DFT results

[DFT (r2SCAN)] Ca₃Sc₂O₇ (I4/mmm, tetragonal): conventional cell volume (24 atoms) = 327.8 Å³
[DFT (LDA)] Y₃Pd₂Mg (P4/mmm, tetragonal): conventional cell volume = 131.0 Å³, number of formula units Z = 1
[DFT (LDA)] LiBSe₂ (I4̄2d, tetragonal): conventional cell volume = 270.1 Å³, number of formula units Z = 4, volume per atom = 16.88 Å³
[DFT (LDA)] Cu3Ge (Pm-3m): conventional cell volume = 47.65 Å³, number of atoms in the cell = 4, volume per atom = 11.91 Å³
[PW91] CrMoO₆ (P4mm, tetragonal) (remark: doubtful: it relaxed to a cell whose proportions differ from the given one's by over 8%): conventional cell volume (Z = 1) = 119.9 Å³
[r²SCAN+rVV10] BaNiGa (P6₃/mmc, hexagonal): conventional cell volume = 148.7 Å³, number of formula units Z = 2
[rMS-RPBEl] Cd₂Be₂SSe₃ (P3m1, trigonal): conventional cell volume = 179.5 Å³, number of formula units Z = 1, volume per atom = 22.44 Å³
[DFT-PBE] NbF₅ (C2/m, monoclinic) (remark: it relaxed far from the starting structure): conventional cell volume = 954.2 Å³, number of atoms in the cell = 48, volume per atom = 19.88 Å³
[PET-OMAD-S+D3(BJ) (machine-learned potential)] wurtzite AlSb (P6₃mc, hexagonal): conventional cell volume = 112.6 Å³, number of atoms in the cell = 4
[DFT (r2SCAN)] Li₂BaSi (Pmmn, orthorhombic): conventional cell volume = 197.9 Å³, number of formula units Z = 2
[DFT (r2SCAN)] L12 YPt₃ (Pm3̄m, cubic): conventional cell volume = 68.76 Å³, number of formula units Z = 1, volume per atom = 17.19 Å³
[hybrid DFT (HSE06)] Ba₂La₂NaAgS₆ (Amm2, orthorhombic): conventional cell volume (24 atoms) = 645.6 Å³